First-principles data

Compound  Space group  System  Theory  Remark  Result
Os3Ni on amorphous HfO2  -  -  r²SCAN with HSE06 band edges  a learned potential made the glass; doubtful  hole barrier 3.519 eV
AlCuSeS  Cc  at 300 K  r2SCAN  -  lattice thermal conductivity (a) 5.8 W/(m K); lattice thermal conductivity (b) 5.1 W/(m K); lattice thermal conductivity (c) 6.2 W/(m K)
BiAg$_2$Cl$_6$  P4$_2$/mnm  -  r²SCAN+rVV10  -  nearest neighbours (Ag–Cl) 2.62 Å; nearest neighbours (Bi–Cl) 2.69 Å
InNiIrMg  F$\bar{4}$3m  -  r2SCAN  -  elastic constant C44 92.42 GPa; Poisson's ratio (Hill average) 0.389